crystal, space group, functional, remark, result
amorphous Al71Nb29 oxide, -, r²SCAN+rVV10, a learned potential made the glass, density 3.84 g/cm³
Ge2NbN4, P63/mmc, DFT-r2SCAN, -, density 5.91 g/cm³; energy above competing phases 48 meV/atom; cohesive energy 5.23 eV/atom; states at Fermi level 0.20 per eV per atom
As3Cl4Ga3Ge2H4, P3m1, r²SCAN+rVV10, -, density 3.50 g/cm³; energy above competing phases 48 meV/atom; cohesive energy 3.06 eV/atom
AlBi2In, I-42d, r²SCAN+rVV10, -, density 6.70 g/cm³; energy above competing phases 13 meV/atom; cohesive energy 2.88 eV/atom; states at Fermi level 0.00 per eV per atom